First-principles data

CoGe₂ (cobalt germanide) [Pnnm], in the unit cell of IrGe₂
functional: DFT-PBEsol
density of states N(E) averaged over approximately EF ± 0.2 eV: 0.679 states/eV per atom
maximum site-projected spin moment: 0.475 μ_B

ordered CdS₀.₅Se₀.₅ [I4₁/amd], at 2 gigapascals
functional: vdW-DF2
density of states N(E) averaged over approximately EF ± 0.2 eV: 0.309 states/eV per atom

ZrTi2Cu [P4/mmm]
functional: r2SCAN+rVV10
density of states N(E) averaged over approximately EF ± 0.2 eV: 0.935 states/eV per atom
mean magnitude of the group velocity on the Fermi surface: 2.158 10⁵ m/s
isotropically averaged Drude plasma energy: 2.834 eV
free-carrier plasma energy in the ab plane: 3.208 eV
intraband plasma frequency ωp (E ∥ c): 1.872 eV
⟨ρλ⟩ (orientational average): 17.84 10⁻¹⁶ Ω m²

GaSb (gallium antimonide) [R3̄m]
functional: DFT (LDA)
density of states N(E) averaged over approximately EF ± 0.2 eV: 0.045 states/eV per atom
E − EZB: 81.60 meV/atom

Ti₂TaGe₂ (titanium tantalum germanide) [P4/mbm], (100)-oriented surface, 13.5 Å slab
functional: DFT-PBEsol
density of states N(E) averaged over approximately EF ± 0.2 eV: 0.786 states/eV per atom

AuSbTe₂ [Amm2]
functional: mBEEF
density of states N(E) averaged over approximately EF ± 0.2 eV: 0.380 states/eV per atom
mean magnitude of the group velocity on the Fermi surface: 9.412 10⁵ m/s

GaAl₂N₂P [P3m1], -2.25% [112̄0] uniaxial strain, lateral dimensions fixed
functional: r2SCAN-L
density of states N(E) averaged over approximately EF ± 0.2 eV: 0.072 states/eV per atom

Cu₇Cd intermetallic [Fm3̄m], in the unit cell of Cu₇In
functional: DFT-r2SCAN
density of states N(E) averaged over approximately EF ± 0.2 eV: 0.302 states/eV per atom

Ta₂CuRuNi₂Ga₂ [C222]
functional: DFT-PBEsol
density of states N(E) averaged over approximately EF ± 0.2 eV: 0.508 states/eV per atom
Voigt–Reuss–Hill shear modulus: 60.83 GPa
E_VRH: 166.5 GPa
Poisson's ratio (Hill): 0.368
longitudinal wave velocity of the polycrystalline aggregate: 4.932 km/s
polycrystalline shear wave velocity: 2.252 km/s

CuNi4Al5 [P4/mmm]
functional: DFT (LDA)
density of states N(E) averaged over approximately EF ± 0.2 eV: 0.364 states/eV per atom

ScZrRhCu intermetallic [F4̄3m], (001) plane strained biaxially by +2.25%
functional: DFT-r2SCAN
density of states N(E) averaged over approximately EF ± 0.2 eV: 0.705 states/eV per atom
mean magnitude of the group velocity on the Fermi surface: 4.073 10⁵ m/s
strain energy per atom: 8.645 meV/atom
⟨σ∥⟩ (tension positive): 3.530 GPa

A15 Nb₃Pt
functional: HSE12s
density of states N(E) averaged over approximately EF ± 0.2 eV: 1.020 states/eV per atom

Ga3SbNAs3 [Pmm2], on the lattice of Ga3AlNAs3
functional: DFT-r2SCAN
density of states N(E) averaged over approximately EF ± 0.2 eV: 0.392 states/eV per atom

ScCu₂In intermetallic [Fm3̄m], in the unit cell of GdCu₂In
functional: DFT-PBEsol
density of states N(E) averaged over approximately EF ± 0.2 eV: 0.416 states/eV per atom
mean magnitude of the group velocity on the Fermi surface: 5.776 10⁵ m/s

CdGa₃ intermetallic [Cmmm], -1% strain applied along the [010] axis
functional: BEEF-vdW
density of states N(E) averaged over approximately EF ± 0.2 eV: 0.405 states/eV per atom
longitudinal stress in uniaxial tension (+) or compression (−): -0.268 GPa

CaLaNi₂Si₄ (calcium lanthanum nickel silicide) [Amm2], (100) plane strained biaxially by +1%
functional: DFT (LDA)
density of states N(E) averaged over approximately EF ± 0.2 eV: 0.433 states/eV per atom